First-principles data

[HSE06 + spin-orbit coupling] triclinic Na2SiO2(OH)2·4H2O [P-1, #2], p-type conduction (remark: The holes are so heavy that they may hop rather than move in bands, which the calculation assumes): maximum power factor per unit relaxation time (PF/τ) at 300 K = 3.2 ×10¹⁰ W/(m K² s), maximum power factor per unit relaxation time (PF/τ) at 600 K = 3.1 ×10¹⁰ W/(m K² s), maximum power factor per unit relaxation time (PF/τ) at 900 K = 3.6 ×10¹⁰ W/(m K² s)
[HSE06 + spin-orbit coupling] Ba3Zn3(TeO6)(PO4)2 [P321], holes: maximum power factor per unit relaxation time (PF/τ) at 300 K = 8.2 ×10¹⁰ W/(m K² s), maximum power factor per unit relaxation time (PF/τ) at 600 K = 9.6 ×10¹⁰ W/(m K² s), maximum power factor per unit relaxation time (PF/τ) at 900 K = 9.5 ×10¹⁰ W/(m K² s)
[r2SCAN + spin-orbit coupling] rhombohedral P2TeSe6 [R3, #146], electrons as charge carriers (remark: The undoped crystal's own electrons and holes change the coefficient by 10 μV/K or more up to 10¹⁸ per cm³ at 900 K, and the second set's often at heavier doping and lower temperature too. Those values hang on the gap, and on giving electrons and holes the same relaxation time. r2SCAN usually makes a gap too narrow. HSE06 gives these bands a gap of 1.58 eV): maximum power factor per unit relaxation time (PF/τ) at 300 K = 8.8 ×10¹⁰ W/(m K² s), maximum power factor per unit relaxation time (PF/τ) at 600 K = 13 ×10¹⁰ W/(m K² s), maximum power factor per unit relaxation time (PF/τ) at 900 K = 16 ×10¹⁰ W/(m K² s)
[r2SCAN + spin-orbit coupling] Ag2HgGeTe2Se2 [C2], electrons (remark: The undoped crystal's own electrons and holes change the coefficient by 10 μV/K or more up to 10¹⁸ per cm³ at 600 K and up to 10¹⁹ at 900 K, and the second set's often at heavier doping and lower temperature too. Those values hang on the gap, and on giving electrons and holes the same relaxation time. r2SCAN usually makes a gap too narrow. HSE06 gives these bands a gap of 0.46 eV): maximum power factor per unit relaxation time (PF/τ) at 300 K = 4.8 ×10¹⁰ W/(m K² s), maximum power factor per unit relaxation time (PF/τ) at 600 K = 17 ×10¹⁰ W/(m K² s), maximum power factor per unit relaxation time (PF/τ) at 900 K = 32 ×10¹⁰ W/(m K² s)
[HSE06 + spin-orbit coupling] orthorhombic Ti3O3N2 [Cmcm, #63], electrons as charge carriers: peak relaxation-time-normalized power factor at 300 K with S at least 100 μV K⁻¹ in absolute value = 11 ×10¹⁰ W/(m K² s)
[r2SCAN + spin-orbit coupling] tetragonal Ga5AgSe4S4 [P-42m, #111], electrons as charge carriers (remark: The undoped crystal's own electrons and holes change the coefficient by 10 μV/K or more up to 10¹⁸ per cm³ at 900 K, and the second set's often at heavier doping and lower temperature too. Those values hang on the gap, and on giving electrons and holes the same relaxation time. r2SCAN usually makes a gap too narrow. HSE06 gives these bands a gap of 1.49 eV): maximum power factor per unit relaxation time (PF/τ) at 300 K = 4.4 ×10¹⁰ W/(m K² s), maximum power factor per unit relaxation time (PF/τ) at 600 K = 16 ×10¹⁰ W/(m K² s), maximum power factor per unit relaxation time (PF/τ) at 900 K = 30 ×10¹⁰ W/(m K² s)
[r2SCAN + spin-orbit coupling] orthorhombic Bi2Sr2O7 [Imma, #74], electrons as charge carriers (remark: The undoped crystal's own electrons and holes change the coefficient by 10 μV/K or more up to 10¹⁸ per cm³ at 900 K, and the second set's often at heavier doping and lower temperature too. Those values hang on the gap, and on giving electrons and holes the same relaxation time. r2SCAN usually makes a gap too narrow. HSE06 gives these bands a gap of 1.71 eV): maximum power factor per unit relaxation time (PF/τ) at 300 K = 2.2 ×10¹⁰ W/(m K² s), maximum power factor per unit relaxation time (PF/τ) at 600 K = 6.2 ×10¹⁰ W/(m K² s), maximum power factor per unit relaxation time (PF/τ) at 900 K = 11 ×10¹⁰ W/(m K² s)
[r2SCAN + spin-orbit coupling] monoclinic CdHg2Te3 [Cc, #9], electrons as charge carriers (remark: The undoped crystal's own electrons and holes change the coefficient by 10 μV/K or more up to 10¹⁸ per cm³ at 300 K, up to 10¹⁸ at 600 K and up to 10¹⁹ at 900 K, and the second set's often at heavier doping and lower temperature too. Those values hang on the gap, and on giving electrons and holes the same relaxation time. r2SCAN can close a real gap. HSE06 gives these bands a gap of 0.18 eV): maximum power factor per unit relaxation time (PF/τ) at 300 K = 0.53 ×10¹⁰ W/(m K² s), maximum power factor per unit relaxation time (PF/τ) at 600 K = 1.8 ×10¹⁰ W/(m K² s), maximum power factor per unit relaxation time (PF/τ) at 900 K = 3.9 ×10¹⁰ W/(m K² s)
[HSE06 + spin-orbit coupling] cubic titanium orthosilicate (TiSiO4) [F-43m, #216], electrons as charge carriers: maximum power factor per unit relaxation time (PF/τ) at 300 K = 18 ×10¹⁰ W/(m K² s), maximum power factor per unit relaxation time (PF/τ) at 600 K = 29 ×10¹⁰ W/(m K² s), maximum power factor per unit relaxation time (PF/τ) at 900 K = 31 ×10¹⁰ W/(m K² s)
[HSE06 + spin-orbit coupling] tetragonal Ag3SbO4 [P4_122, #91], electrons as charge carriers: maximum power factor per unit relaxation time (PF/τ) at 300 K = 2.5 ×10¹⁰ W/(m K² s), maximum power factor per unit relaxation time (PF/τ) at 600 K = 6.9 ×10¹⁰ W/(m K² s), maximum power factor per unit relaxation time (PF/τ) at 900 K = 12 ×10¹⁰ W/(m K² s)
[r2SCAN + spin-orbit coupling] SrSi2 [P4332], holes (remark: The undoped crystal's own electrons and holes change the coefficient by 10 μV/K or more up to 10²⁰ per cm³ at 300 K, up to 10²⁰ at 600 K and up to 10²⁰ at 900 K, and the second set's often at heavier doping and lower temperature too. Those values hang on the overlap, and on giving electrons and holes the same relaxation time. r2SCAN can close a real gap. HSE06 gives these bands a gap of 0.05 eV): maximum power factor per unit relaxation time (PF/τ) at 300 K = 11 ×10¹⁰ W/(m K² s), maximum power factor per unit relaxation time (PF/τ) at 600 K = 25 ×10¹⁰ W/(m K² s), maximum power factor per unit relaxation time (PF/τ) at 900 K = 30 ×10¹⁰ W/(m K² s)
[HSE06 + spin-orbit coupling] tetragonal ZnHgSe2 [I-42d, #122], electrons as charge carriers: maximum power factor per unit relaxation time (PF/τ) at 300 K = 1.1 ×10¹⁰ W/(m K² s), maximum power factor per unit relaxation time (PF/τ) at 600 K = 3.0 ×10¹⁰ W/(m K² s), maximum power factor per unit relaxation time (PF/τ) at 900 K = 5.4 ×10¹⁰ W/(m K² s)